cubic Fe₄RhPt intermetallic (F4̄3m, #216)
functional: DFT-r2SCAN
ratio of absorption cross-section to particle volume for a small sphere suspended in water at wavelengths of 400 to 700 nm: 10 μm²/μm³
ratio of absorption cross-section to particle volume for a small sphere suspended in water at wavelengths of 700 to 1350 nm: 4.5 μm²/μm³

rhombohedral calcium hafnium antimonide CaHfSb₂ (R3m, #160)
functional: r2SCAN+rVV10
ratio of absorption cross-section to particle volume for a small sphere suspended in water at wavelengths of 400 to 700 nm: 15 μm²/μm³
ratio of absorption cross-section to particle volume for a small sphere suspended in water at wavelengths of 700 to 1350 nm: 6.1 μm²/μm³

tetragonal vanadium silicide V₃Si₂ (P4/mbm, #127)
functional: DFT-r2SCAN
ratio of absorption cross-section to particle volume for a small sphere suspended in water at wavelengths of 400 to 700 nm: 14 μm²/μm³
ratio of absorption cross-section to particle volume for a small sphere suspended in water at wavelengths of 700 to 1350 nm: 4.5 μm²/μm³

tetragonal ScRuSn intermetallic (I4/mmm, #139)
functional: DFT-r2SCAN
ratio of absorption cross-section to particle volume for a small sphere suspended in water at wavelengths of 400 to 700 nm: 12 μm²/μm³
ratio of absorption cross-section to particle volume for a small sphere suspended in water at wavelengths of 700 to 1350 nm: 4.0 μm²/μm³

hexagonal V₄SnGeN₂ (P6̄m2, #187)
functional: DFT-r2SCAN
ratio of absorption cross-section to particle volume for a small sphere suspended in water at wavelengths of 400 to 700 nm: 15 μm²/μm³
ratio of absorption cross-section to particle volume for a small sphere suspended in water at wavelengths of 700 to 1350 nm: 4.8 μm²/μm³

orthorhombic ScRu₃Ga₂ intermetallic (Cmmm, #65)
functional: DFT-r2SCAN
ratio of absorption cross-section to particle volume for a small sphere suspended in water at wavelengths of 400 to 700 nm: 12 μm²/μm³
ratio of absorption cross-section to particle volume for a small sphere suspended in water at wavelengths of 700 to 1350 nm: 7.4 μm²/μm³

monoclinic palladium aluminum telluride Pd₈Al₂Te (C2/m, #12)
functional: DFT-r2SCAN
ratio of absorption cross-section to particle volume for a small sphere suspended in water at wavelengths of 400 to 700 nm: 19 μm²/μm³
ratio of absorption cross-section to particle volume for a small sphere suspended in water at wavelengths of 700 to 1350 nm: 6.0 μm²/μm³

rhombohedral silver tin selenide Ag₄Sn₂Se₅ (R3̄m, #166)
functional: r2SCAN+rVV10
ratio of absorption cross-section to particle volume for a small sphere suspended in water at wavelengths of 400 to 700 nm: 12 μm²/μm³
ratio of absorption cross-section to particle volume for a small sphere suspended in water at wavelengths of 700 to 1350 nm: 8.2 μm²/μm³

SrMgAl (Pnma)
functional: DFT-r2SCAN
ratio of absorption cross-section to particle volume for a small sphere suspended in water at wavelengths of 400 to 700 nm: 20 μm²/μm³
ratio of absorption cross-section to particle volume for a small sphere suspended in water at wavelengths of 700 to 1350 nm: 5.3 μm²/μm³

orthorhombic NbIr₆Al₅ intermetallic (Immm, #71)
functional: DFT-r2SCAN
ratio of absorption cross-section to particle volume for a small sphere suspended in water at wavelengths of 400 to 700 nm: 12 μm²/μm³
ratio of absorption cross-section to particle volume for a small sphere suspended in water at wavelengths of 700 to 1350 nm: 4.0 μm²/μm³

AgCuSe2 (C2/m)
functional: DFT-r2SCAN
ratio of absorption cross-section to particle volume for a small sphere suspended in water at wavelengths of 400 to 700 nm: 31 μm²/μm³
ratio of absorption cross-section to particle volume for a small sphere suspended in water at wavelengths of 700 to 1350 nm: 4.1 μm²/μm³

tetragonal magnesium nickel silicide MgNiSi (P4/nmm, #129)
functional: DFT-r2SCAN
ratio of absorption cross-section to particle volume for a small sphere suspended in water at wavelengths of 400 to 700 nm: 25 μm²/μm³
ratio of absorption cross-section to particle volume for a small sphere suspended in water at wavelengths of 700 to 1350 nm: 6.6 μm²/μm³

orthorhombic NbRuRhPd intermetallic (Pmmm, #47)
functional: DFT-r2SCAN
ratio of absorption cross-section to particle volume for a small sphere suspended in water at wavelengths of 400 to 700 nm: 6.9 μm²/μm³
ratio of absorption cross-section to particle volume for a small sphere suspended in water at wavelengths of 700 to 1350 nm: 2.6 μm²/μm³

tetragonal Zr₂Ti₅Ni₂Al intermetallic (P4/mbm, #127)
functional: DFT-r2SCAN
ratio of absorption cross-section to particle volume for a small sphere suspended in water at wavelengths of 400 to 700 nm: 14 μm²/μm³
ratio of absorption cross-section to particle volume for a small sphere suspended in water at wavelengths of 700 to 1350 nm: 4.2 μm²/μm³

monoclinic AgZn₅Al₄ intermetallic (C2/m, #12)
functional: DFT-r2SCAN
ratio of absorption cross-section to particle volume for a small sphere suspended in water at wavelengths of 400 to 700 nm: 6.8 μm²/μm³
ratio of absorption cross-section to particle volume for a small sphere suspended in water at wavelengths of 700 to 1350 nm: 1.1 μm²/μm³

trigonal potassium lithium manganese chloride K₂LiMnCl₆ (P3̄m1, #164)
functional: r2SCAN+U+rVV10
ratio of absorption cross-section to particle volume for a small sphere suspended in water at wavelengths of 400 to 700 nm: 2.6 μm²/μm³
ratio of absorption cross-section to particle volume for a small sphere suspended in water at wavelengths of 700 to 1350 nm: 5.9 μm²/μm³

hexagonal Nb₄CuC₂S (P6̄m2, #187)
functional: DFT-r2SCAN
ratio of absorption cross-section to particle volume for a small sphere suspended in water at wavelengths of 400 to 700 nm: 14 μm²/μm³
ratio of absorption cross-section to particle volume for a small sphere suspended in water at wavelengths of 700 to 1350 nm: 4.3 μm²/μm³

monoclinic magnesium manganese niobium nitride Mg₂MnNbN₄ (P2/m, #10)
functional: DFT-r2SCAN
ratio of absorption cross-section to particle volume for a small sphere suspended in water at wavelengths of 400 to 700 nm: 8.6 μm²/μm³
ratio of absorption cross-section to particle volume for a small sphere suspended in water at wavelengths of 700 to 1350 nm: 5.1 μm²/μm³

orthorhombic LaRh₃SiB (Cmcm, #63)
functional: DFT-r2SCAN
ratio of absorption cross-section to particle volume for a small sphere suspended in water at wavelengths of 400 to 700 nm: 14 μm²/μm³
ratio of absorption cross-section to particle volume for a small sphere suspended in water at wavelengths of 700 to 1350 nm: 4.1 μm²/μm³

tetragonal titanium beryllide (I4/mmm, #139)
functional: DFT-r2SCAN
ratio of absorption cross-section to particle volume for a small sphere suspended in water at wavelengths of 400 to 700 nm: 16 μm²/μm³
ratio of absorption cross-section to particle volume for a small sphere suspended in water at wavelengths of 700 to 1350 nm: 6.1 μm²/μm³

orthorhombic cobalt diphosphide (Pnnm, #58)
functional: DFT-r2SCAN
ratio of absorption cross-section to particle volume for a small sphere suspended in water at wavelengths of 400 to 700 nm: 4.5 μm²/μm³
ratio of absorption cross-section to particle volume for a small sphere suspended in water at wavelengths of 700 to 1350 nm: 2.8 μm²/μm³

monoclinic CuAu₆Zn₂ intermetallic (C2/m, #12)
functional: DFT-r2SCAN
ratio of absorption cross-section to particle volume for a small sphere suspended in water at wavelengths of 400 to 700 nm: 27 μm²/μm³
ratio of absorption cross-section to particle volume for a small sphere suspended in water at wavelengths of 700 to 1350 nm: 1.3 μm²/μm³

orthorhombic Zr₃TaNi₂ intermetallic (Fmm2, #42)
functional: DFT-r2SCAN
ratio of absorption cross-section to particle volume for a small sphere suspended in water at wavelengths of 400 to 700 nm: 15 μm²/μm³
ratio of absorption cross-section to particle volume for a small sphere suspended in water at wavelengths of 700 to 1350 nm: 3.5 μm²/μm³

cubic YMg₇ intermetallic (Fm3̄m, #225)
functional: DFT-r2SCAN
ratio of absorption cross-section to particle volume for a small sphere suspended in water at wavelengths of 400 to 700 nm: 17 μm²/μm³
ratio of absorption cross-section to particle volume for a small sphere suspended in water at wavelengths of 700 to 1350 nm: 3.5 μm²/μm³

orthorhombic TiPt₂Al₂ intermetallic (Pmmn, #59)
functional: DFT-r2SCAN
ratio of absorption cross-section to particle volume for a small sphere suspended in water at wavelengths of 400 to 700 nm: 15 μm²/μm³
ratio of absorption cross-section to particle volume for a small sphere suspended in water at wavelengths of 700 to 1350 nm: 5.8 μm²/μm³

tetragonal barium nickel silicide BaNi₂Si₂ (P4/nmm, #129)
functional: DFT-r2SCAN
ratio of absorption cross-section to particle volume for a small sphere suspended in water at wavelengths of 400 to 700 nm: 25 μm²/μm³
ratio of absorption cross-section to particle volume for a small sphere suspended in water at wavelengths of 700 to 1350 nm: 7.6 μm²/μm³

orthorhombic La₂RhIrGa₄ intermetallic (Amm2, #38)
functional: DFT-r2SCAN
ratio of absorption cross-section to particle volume for a small sphere suspended in water at wavelengths of 400 to 700 nm: 16 μm²/μm³
ratio of absorption cross-section to particle volume for a small sphere suspended in water at wavelengths of 700 to 1350 nm: 5.5 μm²/μm³

CaRu2Sb3 (Cmcm)
functional: DFT-r2SCAN
ratio of absorption cross-section to particle volume for a small sphere suspended in water at wavelengths of 400 to 700 nm: 13 μm²/μm³
ratio of absorption cross-section to particle volume for a small sphere suspended in water at wavelengths of 700 to 1350 nm: 5.4 μm²/μm³

trigonal CaLaPd₂Cu₂ intermetallic (P3̄m1, #164)
functional: DFT-r2SCAN
ratio of absorption cross-section to particle volume for a small sphere suspended in water at wavelengths of 400 to 700 nm: 17 μm²/μm³
ratio of absorption cross-section to particle volume for a small sphere suspended in water at wavelengths of 700 to 1350 nm: 6.9 μm²/μm³

tetragonal TaNb₂Mn intermetallic (I4/mmm, #139)
functional: DFT-r2SCAN
ratio of absorption cross-section to particle volume for a small sphere suspended in water at wavelengths of 400 to 700 nm: 11 μm²/μm³
ratio of absorption cross-section to particle volume for a small sphere suspended in water at wavelengths of 700 to 1350 nm: 3.9 μm²/μm³

Hf2NiAs (P21/m)
functional: DFT-r2SCAN
ratio of absorption cross-section to particle volume for a small sphere suspended in water at wavelengths of 400 to 700 nm: 14 μm²/μm³
ratio of absorption cross-section to particle volume for a small sphere suspended in water at wavelengths of 700 to 1350 nm: 7.1 μm²/μm³

tetragonal strontium lanthanum bismuth oxide Sr₄La₂Bi₃O₂ (I4/mmm, #139)
functional: r2SCAN+rVV10
ratio of absorption cross-section to particle volume for a small sphere suspended in water at wavelengths of 400 to 700 nm: 9.2 μm²/μm³
ratio of absorption cross-section to particle volume for a small sphere suspended in water at wavelengths of 700 to 1350 nm: 2.1 μm²/μm³